Computed values

CoO2 (Pbcn) by r2SCAN => ρ 6.01 g/cm^3, energy above the convex hull of competing phases 19 meV atom⁻¹, atomisation energy per atom 4.57 eV/atom, DOS at the Fermi level 0.18 per eV per atom
ThAlNaO4 (I4mm) by r2SCAN => ρ 7.04 g/cm^3, energy above the convex hull of competing phases 155 meV atom⁻¹, atomisation energy per atom 6.39 eV/atom
Ni9Al2O12 (C2/m) by r2SCAN+U => ρ 6.08 g/cm^3, energy above the convex hull of competing phases 47 meV atom⁻¹
Hg2PbF6 (I4/mmm) by r2SCAN+rVV10 => ρ 8.94 g/cm^3, energy above the convex hull of competing phases 6 meV atom⁻¹, atomisation energy per atom 3.06 eV/atom
PdSrGe (P213) by r2SCAN => ρ 6.06 g/cm^3, energy above the convex hull of competing phases -20 meV atom⁻¹, DOS at the Fermi level 0.21 per eV per atom
CuK4O4 (P-421c) by r2SCAN => ρ 2.92 g/cm^3, atomisation energy per atom 3.17 eV/atom
ReHfBa2O6 (P4/mmm) by r2SCAN => ρ 8.79 g/cm^3, energy above the convex hull of competing phases 23 meV atom⁻¹, atomisation energy per atom 6.48 eV/atom
RbPaS3 (P63/mmc) by r2SCAN+rVV10 => ρ 4.45 g/cm^3, energy above the convex hull of competing phases 44 meV atom⁻¹, atomisation energy per atom 5.15 eV/atom
In4Rh2Sc5 (Pbam) by r2SCAN => ρ 6.56 g/cm^3, energy above the convex hull of competing phases -5 meV atom⁻¹, atomisation energy per atom 4.46 eV/atom, DOS at the Fermi level 0.46 per eV per atom
famatinite-type Cu3AsSe4 by r2SCAN+rVV10 => ρ 5.72 g/cm^3, energy above the convex hull of competing phases -17 meV atom⁻¹, atomisation energy per atom 3.46 eV/atom, DOS at the Fermi level 0.22 per eV per atom; vs observed: density = 5.61 g/cm³
Fe2OCl4 (P21/m) by r2SCAN => ρ 2.87 g/cm^3, energy above the convex hull of competing phases 65 meV atom⁻¹, atomisation energy per atom 3.65 eV/atom
CrCoSm2O6 (P21/c) by r2SCAN => ρ 7.70 g/cm^3, energy above the convex hull of competing phases -1 meV atom⁻¹
LiSiON (Pnma) by r2SCAN => ρ 2.77 g/cm^3, energy above the convex hull of competing phases 48 meV atom⁻¹, atomisation energy per atom 5.46 eV/atom
Ni4YLa (F-43m) by r2SCAN => ρ 8.17 g/cm^3, energy above the convex hull of competing phases 30 meV atom⁻¹, atomisation energy per atom 4.74 eV/atom, DOS at the Fermi level 0.42 per eV per atom
EuB3O6 (R3) by r2SCAN => ρ 5.57 g/cm^3, energy above the convex hull of competing phases 52 meV atom⁻¹, atomisation energy per atom 6.53 eV/atom
Mg2InNbO6 (P-1) by r2SCAN+rVV10 => ρ 5.04 g/cm^3, atomisation energy per atom 5.69 eV/atom